{"formula": "CrTi2C2N", "sg": "P-3m1, #164", "xc": "r2SCAN", "unit cell volume (6 atoms) [Å³]": 57.06}
{"formula": "Nb4Ti", "sg": "R-3m, #166", "xc": "PET-OMat-S (machine-learned potential)", "unit cell volume (hexagonal axes, Z = 3) [Å³]": 270.9}
{"formula": "MoTa4Te10", "sg": "R3m, #160", "xc": "r²SCAN+rVV10", "unit cell volume (hexagonal axes, Z = 3) [Å³]": 1212}
{"formula": "Cs6Sb2Se7", "sg": "R3, #146", "xc": "r²SCAN+rVV10", "unit cell volume (hexagonal axes, 45 atoms) [Å³]": 1891}